First-principles data

HSE06 run on La2ScFeO6 in P-6m2 finished: volume = 18.0 Å³ per atom
r2SCAN+U run on monoclinic Ca2MnOsO6 in P21/c finished: volume = 11.4 Å³ per atom
HISS run on cubic IrAg7 in Fm-3m finished: volume = 17.0 Å³ per atom
r²SCAN run on inverse perovskite La3InO finished: volume = 26.3 Å³ per atom
r²SCAN run on monoclinic CrIrSi2 in P21/c, NM calculation finished: volume = 13.2 Å³ per atom
r2SCAN+rVV10 run on triclinic C8H12Cl4N4S2Zn in P-1 finished: volume = 12.4 Å³ per atom
r2SCAN+U run on triclinic Li4V7O12 in P-1 finished: volume = 9.5 Å³ per atom
PBEsol run on tetragonal Sc3MgRu2 in P4/mmm finished: volume = 18.4 Å³ per atom